* AgIn3Sb2Te2 in P-4m2: HSEsol magnetic moment 0.00 μB/atom